DFT results

r2SCAN+rVV10 with HSE06 band edges predicts that Imma Zn2SnO4(101) [spinel (111)] on P63/mmc MoTe2(0001) has an E_v(Zn2SnO4) - E_v(MoTe2) of -0.444 eV and an E_c(Zn2SnO4) - E_c(MoTe2) of 1.16 eV. r2SCAN+rVV10 with HSE06 band edges gives cubic IrP3 (100) deposited on rhombohedral LiCoO2 (10-14) an E_v(IrP3) - E_v(LiCoO2) of 2.49 eV and an E_c(IrP3) - E_c(LiCoO2) of -1.07 eV. r2SCAN+rVV10 with HSE06 band edges gives Pm-3m BaSnO3(100) on R-3m LaCuO2(01-12) an E_v(BaSnO3) - E_v(LaCuO2) of -1.19 eV and an E_c(BaSnO3) - E_c(LaCuO2) of -2.42 eV. r2SCAN+rVV10 with dielectric-dependent hybrid r2SCAN band edges gives chalcopyrite CuInTe2 (110) deposited on tetragonal CuGaTe2 (110) an E_v(CuInTe2) - E_v(CuGaTe2) of -0.01 eV. r2SCAN+rVV10 with HSE06 band edges gives hexagonal MoTe2 (0001) deposited on orthorhombic GeSe (100) an E_v(MoTe2) - E_v(GeSe) of -0.243 eV and an E_c(MoTe2) - E_c(GeSe) of -0.366 eV. r2SCAN+rVV10 with HSE06 band edges gives Pnnm RuAs2(101) on F-43m ScAuSn(100) an E_v(RuAs2) - E_v(ScAuSn) of -0.60 eV and an E_c(RuAs2) - E_c(ScAuSn) of 0.25 eV. r2SCAN+rVV10 gives cubic CdSe (110) deposited on tetragonal InGaAs2 (100) [zincblende (110)] (remark: not checked against measurements) an E_v(CdSe) - E_v(InGaAs2) of -0.84 eV and an E_c(CdSe) - E_c(InGaAs2) of -0.16 eV. r2SCAN+rVV10 with HSE06 band edges predicts that orthorhombic GeSe (001) deposited on perovskite YScO3 (100) has an E_v(GeSe) - E_v(YScO3) of 3.15 eV and an E_c(GeSe) - E_c(YScO3) of -1.82 eV.